Simulation summary

NbNa7SiS8 (P-4, #81); r2SCAN; unit-cell volume (17 atoms) 394.9 Å³
V3CuS6 (R3, #146); r2SCAN; unit-cell volume (hexagonal axes, Z = 3) 532.2 Å³; volume per atom 17.74 Å³
BaPdGe2 (Pmmn); r2SCAN; unit-cell volume 193.9 Å³; number of formula units Z 2
Be2Y2SiO7 (P21, #4); LDA; unit-cell volume (24 atoms) 246.5 Å³
SnAlTe2 (P4/mmm, #123); PET-OMat-S (machine-learned potential); unit-cell volume 117.6 Å³; number of atoms in the cell 4
Ba2ZrTiO6 (P4/mmm); r2SCAN; unit-cell volume (10 atoms) 138.1 Å³
Cu4AgCo2Ru (R-3m, #166); PBEsol; unit-cell volume (hexagonal axes) 292.2 Å³; number of formula units Z 3
Sn4S6SeTe (R3m, #160); PET-OMat-S (machine-learned potential); unit-cell volume (hexagonal axes) 935.4 Å³; number of formula units Z 3
La2MgO4 (I4/mmm, #139); r2SCAN+rVV10; unit-cell volume (Z = 2) 187.6 Å³
GaAg2BO4 (I-4, #82); r2SCAN; unit-cell volume 179.8 Å³; number of formula units Z 2
InCdAsS (R3m, #160); r2SCAN+rVV10; unit-cell volume (hexagonal axes, Z = 3) 319.9 Å³; volume per atom 26.66 Å³
N2H8S4 (P21212, #18); r2SCAN+rVV10; unit-cell volume (28 atoms) 400.4 Å³; volume per atom 14.30 Å³
Ti3ZrGe2 (I4mm, #107); r2SCAN; unit-cell volume 208.7 Å³; number of atoms in the cell 12
L12 Pt3Mn (Pm-3m); PBE; unit-cell volume (4 atoms) 60.60 Å³
RhCaH3 (Pm-3m, #221); PBEsol; unit-cell volume 47.25 Å³; number of formula units Z 1
Ni6PtCo (P-6m2, #187); r2SCAN+rVV10; unit-cell volume 89.23 Å³; number of formula units Z 1
InBe2RbF8 (C2/m, #12); r2SCAN; unit-cell volume (24 atoms) 363.4 Å³; volume per atom 15.14 Å³
Al2In2N3P (Pm, #6); PBEsol; unit-cell volume 119.5 Å³; number of atoms in the cell 8; volume per atom 14.93 Å³
CsTmCdTe3 (Cmcm); RPBE; unit-cell volume 994.6 Å³; number of atoms in the cell 24
Zr5NiSb9 (P4/n); r2SCAN; unit-cell volume 692.7 Å³; number of formula units Z 2
PtBa2K (P3m1, #156); r2SCAN+rVV10; unit-cell volume (Z = 1) 210.4 Å³
AlGa4Ir (I4/mcm, #140); N12; unit-cell volume 386.0 Å³; number of formula units Z 4; volume per atom 16.08 Å³
V2CuSe2S2 (F-43m, #216); r2SCAN; unit-cell volume (Z = 8) 1027 Å³
TaTi3C2N2 (R-3m, #166); PBE; unit-cell volume (hexagonal axes) 243.8 Å³; number of atoms in the cell 24